Simulation summary

- ordered Hf$_{0.5}$Zr$_{0.5}$O$_2$ (P$\bar{1}$), O-site N (N$_{O}$), 2i site at (0.43, 0.17, 0.34): DFT-HSE06 (remark: further charges may be stable) acceptor ionization energy (-1/0) 2.07 eV, E$_{CBM}$ - E(-1/0) 3.36 eV
- K6TaAs4 (P63mc): r2SCAN+rVV10 DOS(E$_F$) (with SOC) 0.84 per eV per atom
- Ga$_2$MoO$_6$ (P4$_2$/mnm), holes: HSE06+SOC S at carrier concentration 1e+18 cm⁻³ and T = 900 K 710 uV/K, S at carrier concentration 1e+19 cm⁻³ and T = 900 K 512 uV/K, S at carrier concentration 1e+20 cm⁻³ and T = 900 K 316 uV/K, S at carrier concentration 1e+21 cm⁻³ and T = 900 K 144 uV/K
- InGaSiF6 (P3m1): DFT-r2SCAN F$_{vib}$(50 K) 51 meV/atom, F$_{vib}$(100 K) 46 meV/atom, F$_{vib}$(200 K) 25 meV/atom, F$_{vib}$(600 K) -131 meV/atom, F$_{vib}$(1000 K) -356 meV/atom
- TiMo$_2$GaC$_2$ (P6$_3$/mmc): DFT-r2SCAN rigidity modulus 137 GPa, Young modulus 345 GPa, Poisson coefficient 0.26, crystal density 7.68 g/cm³, K 237 GPa, universal anisotropic index 0.08
- antiferroelectric orthorhombic NaNbO$_3$ (Pbcm): DD-r2SCANH with spin-orbit coupling calculated bandgap energy 4.53 eV; vs lab value: band gap 3.45 eV (orthorhombic perovskite)
- Na3P4 (R-3c): DFT-HSE06 calculated bandgap energy 2.09 eV
- LaRh3Pt2 (P6/mmm): DFT-r2SCAN reflectivity (450 nm) 59 %, reflectivity (550 nm) 62 %, reflectivity (633 nm) 67 %, reflectivity (650 nm) 67 %